Simulation summary

formula & symmetry & method & remark & top zone-centre optical mode [1/cm] \\
\hline
Ni$_{3}$Se$_{4}$O$_{10}$Cl$_{2}$ & C2/m & r2SCAN+U & without LO-TO splitting & 868 \\